Simulation summary

compound & space group & case & functional & result \\
\hline
Fe4GaAlSn2 & Pmmm & - & PBEsol & lowest optical phonon at the zone centre (negative if imaginary) 88.91 cm⁻¹ \\
Ga4Al2P3As3 & P-4m2 & +4.5% uniaxial strain along [100] & PBEsol & lowest optical phonon at the zone centre (negative if imaginary) 57.65 cm⁻¹ \\
Ca4Po3Te & Pm-3m, No. 221 & +3.6% biaxial strain in the (001) plane, other dimensions held & r²SCAN & lowest optical phonon at the zone centre (negative if imaginary) 42.40 cm⁻¹; mean electronic relative permittivity 6.376; long-wavelength refractive index (mean over directions) 2.525 \\
SrCuSn2Si & I4mm, No. 107 & on the lattice of SrPtSn2Si & r²SCAN & lowest optical phonon at the zone centre (negative if imaginary) 82.19 cm⁻¹ \\
ilmenite NaNbO3 & - & - & SevenNet-0+D3(BJ) (machine-learned potential) & lowest optical phonon at the zone centre (negative if imaginary) 146.6 cm⁻¹ \\
ordered In0.5Ga0.5S & P21/m, No. 11 & +0.8% biaxial strain in the (010) plane & MACE-MPA-0 (machine-learned potential) & lowest optical phonon at the zone centre (negative if imaginary) 27.64 cm⁻¹ \\
Mg3Pd2In & P4/mmm, No. 123 & - & MACE-MPA-0 (machine-learned potential) & lowest optical phonon at the zone centre (negative if imaginary) 61.96 cm⁻¹ \\
AuPd2Zn & P4/mmm & - & PET-OMAD-S (machine-learned potential) & lowest optical phonon at the zone centre (negative if imaginary) 85.35 cm⁻¹ \\